DFT results

Task: estimate the r²SCAN result for TaNb$_{2}$Co$_{8}$Al (space group R3m, #160) (spin-unpolarized) (remark: doubtful: it includes the strain energy of another functional's geometry).
Answer: energy relative to the ferromagnetic start 78.64 meV per Co atom